Computed values

## Cs3KAu6S5 (space group #157)
r2SCAN+rVV10 results
electron density-of-states effective mass: 1.2 m_0
effective density of states at the conduction band edge at room temperature: 3.4e+19 cm^-3
energy separation between the two lowest conduction bands: 0.48 eV
effective mass of a hole (m*h): 2.9 m_0
effective hole mass for density of states calculations: 4.6 m_0
valence-band effective DOS at room temperature: 2.5e+20 cm^-3

## CaNb2O3(PO4)2 (space group #15)
r2SCAN results
electron density-of-states effective mass: 5.2 m_0
effective density of states at the conduction band edge at room temperature: 3e+20 cm^-3
energy separation between the two lowest conduction bands: 0.00 eV
effective mass of a hole (m*h): 5.1 m_0
effective hole mass for density of states calculations: 4.7 m_0
valence-band effective DOS at room temperature: 2.5e+20 cm^-3

## TlCu2MoCl8 (space group #2)
r2SCAN+U+rVV10 results
electron density-of-states effective mass: 12 m_0
effective density of states at the conduction band edge at room temperature: 1.1e+21 cm^-3
separation between the lowest conduction band and the next one of the same spin: 0.01 eV
effective mass of a hole (m*h): 6.9 m_0
effective hole mass for density of states calculations: 6.1 m_0
valence-band effective DOS at room temperature: 3.8e+20 cm^-3

## TlCrMoF6 (space group #15)
r2SCAN+U results
electron density-of-states effective mass: 15 m_0
effective density of states at the conduction band edge at room temperature: 1.4e+21 cm^-3
separation between the lowest conduction band and the next one of the same spin: 0.00 eV
effective hole mass for density of states calculations: 24 m_0
valence-band effective DOS at room temperature: 3e+21 cm^-3
energy separation to the next valence band of the same spin: 0.00 eV

## Cs3MgBr5 (space group #140)
r2SCAN+rVV10 results
electron density-of-states effective mass: 0.36 m_0
effective density of states at the conduction band edge at room temperature: 5.3e+18 cm^-3
energy separation between the two lowest conduction bands: 1.32 eV
effective mass of a hole (m*h): 4.4 m_0
effective hole mass for density of states calculations: 11 m_0
valence-band effective DOS at room temperature: 9.4e+20 cm^-3

## CaFe2(PO4)2(OH) (space group #55)
r2SCAN+U results
electron density-of-states effective mass: 24 m_0
effective density of states at the conduction band edge at room temperature: 2.9e+21 cm^-3
separation between the lowest conduction band and the next one of the same spin: 0.00 eV
effective hole mass for density of states calculations: 23 m_0
valence-band effective DOS at room temperature: 2.8e+21 cm^-3
energy separation to the next valence band of the same spin: 0.00 eV

## C17H10BrNO4 (space group #4)
r2SCAN+rVV10 results
electron density-of-states effective mass: 13 m_0
effective density of states at the conduction band edge at room temperature: 1.1e+21 cm^-3
energy separation between the two lowest conduction bands: 0.00 eV
effective mass of a hole (m*h): 28 m_0
effective hole mass for density of states calculations: 10 m_0
valence-band effective DOS at room temperature: 8.1e+20 cm^-3

## Zr6AsCl15 (space group #229)
r2SCAN results
electron density-of-states effective mass: 5.6 m_0
effective density of states at the conduction band edge at room temperature: 3.3e+20 cm^-3
energy separation between the two lowest conduction bands: 0.00 eV
effective mass of a hole (m*h): 2.1 m_0
effective hole mass for density of states calculations: 7.5 m_0
valence-band effective DOS at room temperature: 5.1e+20 cm^-3

## Rb2AlHF4 (space group #123)
r2SCAN results
electron density-of-states effective mass: 1.2 m_0
effective density of states at the conduction band edge at room temperature: 3.4e+19 cm^-3
energy separation between the two lowest conduction bands: 2.20 eV
effective mass of a hole (m*h): 6.9 m_0
effective hole mass for density of states calculations: 11 m_0
valence-band effective DOS at room temperature: 9.6e+20 cm^-3

## K2LiAlCl6 (space group #225)
r2SCAN results
electron density-of-states effective mass: 0.58 m_0
effective density of states at the conduction band edge at room temperature: 1.1e+19 cm^-3
energy separation between the two lowest conduction bands: 1.42 eV
effective mass of a hole (m*h): 1.8 m_0
effective hole mass for density of states calculations: 7.1 m_0
valence-band effective DOS at room temperature: 4.7e+20 cm^-3

## Cu7PSe6 (space group P213)
r2SCAN results
electron density-of-states effective mass: 0.41 m_0
effective density of states at the conduction band edge at room temperature: 6.7e+18 cm^-3
energy separation between the two lowest conduction bands: 0.86 eV
effective mass of a hole (m*h): 2.3 m_0
effective hole mass for density of states calculations: 4.2 m_0
valence-band effective DOS at room temperature: 2.2e+20 cm^-3

## NaAgHgBr4 (space group Imma)
r2SCAN+rVV10 results
electron density-of-states effective mass: 0.26 m_0
effective density of states at the conduction band edge at room temperature: 3.4e+18 cm^-3
energy separation between the two lowest conduction bands: 0.38 eV
effective mass of a hole (m*h): 2.3 m_0
effective hole mass for density of states calculations: 6.7 m_0
valence-band effective DOS at room temperature: 4.3e+20 cm^-3

## CaPb4Se5 (space group #139)
r2SCAN+rVV10 results
electron density-of-states effective mass: 0.57 m_0
effective density of states at the conduction band edge at room temperature: 1.1e+19 cm^-3
energy separation between the two lowest conduction bands: 0.01 eV
effective mass of a hole (m*h): 0.23 m_0
effective hole mass for density of states calculations: 0.64 m_0
valence-band effective DOS at room temperature: 1.3e+19 cm^-3

## gamma-Na2MoO4
r2SCAN results
electron density-of-states effective mass: 2.4 m_0
effective density of states at the conduction band edge at room temperature: 9.4e+19 cm^-3
energy separation between the two lowest conduction bands: 0.17 eV
effective mass of a hole (m*h): 5.9 m_0
effective hole mass for density of states calculations: 10 m_0
valence-band effective DOS at room temperature: 8.5e+20 cm^-3

## C11H9Cl2N3O4 (space group #2)
r2SCAN+rVV10 results
electron density-of-states effective mass: 6.9 m_0
effective density of states at the conduction band edge at room temperature: 4.6e+20 cm^-3
energy separation between the two lowest conduction bands: 0.52 eV
effective mass of a hole (m*h): 7.6 m_0
effective hole mass for density of states calculations: 7.1 m_0
valence-band effective DOS at room temperature: 4.8e+20 cm^-3

## MgGe2O5 (space group #15)
r2SCAN results
electron density-of-states effective mass: 0.32 m_0
effective density of states at the conduction band edge at room temperature: 4.6e+18 cm^-3
energy separation between the two lowest conduction bands: 2.99 eV
effective mass of a hole (m*h): 3.1 m_0
effective hole mass for density of states calculations: 5.5 m_0
valence-band effective DOS at room temperature: 3.2e+20 cm^-3